Computed values

NbCuO3F (P-1), 600 K by r2SCAN → lattice thermal conductivity (a) 4.0 W/(m K), lattice thermal conductivity (b) 2.7 W/(m K), lattice thermal conductivity (c) 4.4 W/(m K)